Calculated properties

* CaYMgNbO₆ (No. 4): DFT-r2SCAN total magnetic moment 0.00 μB per formula unit
* RhZr₃S₆ (No. 148): DFT-r2SCAN total magnetic moment 0.00 μB per formula unit
* Hg₃BeTe₄ (No. 215): DFT-r2SCAN total magnetic moment 0.00 μB per formula unit
* Zr₂AuZn (No. 139): DFT-r2SCAN total magnetic moment 0.00 μB per formula unit
* Ti₂IrGa₃ (No. 194): DFT-r2SCAN total magnetic moment 0.00 μB per formula unit
* Y2Ni4GeP3 (P4mm): DFT-r2SCAN total magnetic moment 0.00 μB per formula unit
* Rb2C2O4 (Pbam): DFT-HSE06 total magnetic moment 0.00 μB per formula unit
* CuGe₂As₃ (No. 9): r2SCAN+rVV10 total magnetic moment 0.00 μB per formula unit
* Sm₃Au₃Bi₄ (No. 220): DFT-r2SCAN (remark: 4f moments left out) total magnetic moment 0.00 μB per formula unit
* ZrMo₂O₇ (No. 15): r2SCAN+rVV10 (remark: the magnetic order is undecided) total magnetic moment 0.00 μB per formula unit
* Y3GeO7 (C2221): DFT-r2SCAN (remark: the magnetic order is undecided) total magnetic moment 1.00 μB per formula unit
* calcite-type ScBO₃: r2SCAN+rVV10 total magnetic moment 0.00 μB per formula unit
* NaSr₃Fe₈As₈ (No. 12): DFT-r2SCAN total magnetic moment 0.00 μB per formula unit
* Zn₄Si (No. 166): DFT-r2SCAN total magnetic moment 0.00 μB per formula unit
* BaZnSbP (No. 129): DFT-r2SCAN total magnetic moment 0.00 μB per formula unit
* ZnBe3Se4 (P-43m): r2SCAN+rVV10 total magnetic moment 0.00 μB per formula unit